When trigonal Co$_2$NiCu$_6$ in No. 164 (double counting: fixed, bands: pbesol, kelvin: 600) is calculated with PBEsol+DMFT at 600 K with a fixed double counting, paramagnetic, the paramagnet's gap by DMFT is 0.0 eV, the mass enhancement by DMFT is 2.20, the electronic heat capacity coefficient γ by DMFT, per formula unit is 81.4 mJ/(mol K²), the paramagnet's largest lasting local moment along one axis by DMFT is 0.94 μB and the largest instantaneous local moment along one axis by DMFT is 1.64 μB. We ran r2SCAN+rVV10 on rhombohedral SrLa$_2$P in No. 166 and found that its plasma frequency is 1.86 eV, its rms Fermi velocity is 2.06 ×10⁵ m/s, its resistivity times mean free path is 31.7 ×10⁻¹⁶ Ω m², its lowest plasma frequency is 1.16 eV, its highest plasma frequency is 2.13 eV and its resistivity times mean free path along best axis is 25.2 ×10⁻¹⁶ Ω m². We ran HSE06 with spin–orbit coupling on GaN/Al0.9375Ga0.0625N on GaN(0001) and found that its electron barrier from the first layer into the second is 1.22 eV, its theoretical first layer's gap is 3.22 eV and its theoretical second layer's gap is 4.93 eV. When hexagonal Mg$_4$IrPtAl$_2$ in No. 187 (pressure: 2 GPa) is calculated with DFT (r2SCAN), the reflectance at 589 nm is 43.96 %, the refractive index at 589 nm is 2.940, the extinction coefficient at 589 nm is 2.337, the refractive index at 193 nm is 1.329 and the extinction coefficient at 193 nm is 1.735. When non-crystalline Fe–Co–B–P (48 at.% Fe, 17 at.% Co, 14 at.% B and 21 at.% P) is calculated with DFT (r2SCAN) (remark: a learned potential made the glass; this method failed its lab check), the vibrational thermal conductivity at 300 K is 0.81 W/(m K). We ran r2SCAN+D4 on rhombohedral GeSe (germanium selenide) in No. 166 and found that its shear modulus is 21 GPa and its Young's modulus is 51 GPa. When KUS2 in R-3m is calculated with hybrid DFT (HSE06), the theoretical band gap is 0.11 eV. When cubic Lu$_3$HgN in No. 221 is calculated with DFT (r2SCAN), the absorption of a small sphere in water (400 to 700 nm) is 12 μm²/μm³ and the absorption of a small sphere in water (700 to 1350 nm) is 3.8 μm²/μm³. We ran SG4 on orthorhombic V$_2$Cu in No. 69 and found that its transverse speed of sound in a polycrystal is 2.803 km/s and its elastic Debye temperature is 405.1 K. When Mg2MnVO6 in P1 is calculated with r2SCAN+U and HSE06 (remark: signs depend on the cell's orientation), the piezoelectric strain coefficient (d21) is -3.1 pC/N, the piezoelectric strain coefficient (d22) is 3.9 pC/N, the piezoelectric strain coefficient (d23) is -1.4 pC/N, the piezoelectric strain coefficient (d24) is -19.4 pC/N, the piezoelectric strain coefficient (d25) is -2.4 pC/N and the piezoelectric strain coefficient (d26) is -0.1 pC/N. We ran DFT (r2SCAN) on orthorhombic YRh$_2$Si$_4$ in No. 62 and found that its colour CIELAB (L*) is 74, its colour CIELAB (a*) is -1, its colour CIELAB (b*) is 0.00 and its colour CIELAB (C*) is 1. We ran r2SCAN+rVV10 with HSE06 band edges on a cubic TmMg(110)/half-Heusler TmNiSb(110) stack (remark: this method failed a lab check: a barrier's change between two metals on one substrate; 4f levels left out) and found that its electron barrier is 0.18 eV and its hole barrier is 0.20 eV. We ran DFT (r2SCAN) on monoclinic YAgSeS in No. 4 (300 K) and found that its median free path (heat carriers) is 17 nm, its median speed (heat carriers) is 1.9 km/s and its median lifetime (heat carriers) is 8.6 ps. When rhombohedral Nd$_4$Zn$_3$Ga in No. 166 is calculated with r2SCAN, harmonic, the top of the phonon spectrum by r2SCAN is 154 cm⁻¹, the lowest phonon among the waves that double the cell (negative if imaginary) by r2SCAN is 22 cm⁻¹, the ratio of the lowest phonon gap's upper edge to its lower (1 if there is no gap) by r2SCAN is 1, the root-mean-square displacement of Zn along one axis at 0 K by r2SCAN is 0.0564 Å, the mean frequency of Zn's vibrations by r2SCAN is 94 cm⁻¹ and the mean force constant of Zn by r2SCAN is 37 N/m. We ran r2SCAN+rVV10 on Ca2SnBi2 in P63/mmc and found that its formation energy is -0.65 eV per atom. When Pd$_2$B on GaN(0001) is calculated with r2SCAN with HSE06 band edges (remark: this method failed its lab check), the electron barrier is 1.24 eV and the hole barrier is 1.91 eV. When triclinic RbCuAuCl$_6$ in No. 1 is calculated with r2SCAN+U+rVV10, the magnetisation is 0.047 T. We ran PET-OMat-S (machine-learned potential) on rhombohedral ordered In$_{0.75}$Ga$_{0.25}$P$_{0.25}$Sb$_{0.75}$ in No. 160 (pressure: 1.5 GPa) (remark: without LO-TO splitting) and found that its highest zone-center phonon frequency is 295 cm⁻¹. When orthorhombic Li$_4$PbO$_4$ (lithium orthoplumbate) in No. 63 is calculated with DFT (r2SCAN), the r2SCAN gap without the coupling is 1.95 eV. When AlB3P3As in Pm is calculated with DFT-PBEsol, the volume is 14.2 Å³ per atom. When monoclinic ordered In$_{0.5}$Ga$_{0.5}$Br$_2$ in No. 13 is calculated with r2SCAN+rVV10, the highest phonon frequency is 291 cm-1 and the highest longitudinal phonon frequency at gamma is 290 cm-1. When tetragonal Ac$_4$AsS$_3$ in No. 139 is calculated with DFT (r2SCAN), the contrast of the reflectance between polarisations at 555 nm is 0 points. We ran DFT (r2SCAN) on triclinic MgMo$_3$S$_4$ in No. 1 and found that its formation energy is -0.98 eV per atom. We ran RPA@r2SCAN on trigonal SrB$_2$O$_3$F$_2$ in No. 157 and found that its formation energy is -3.19 eV per atom.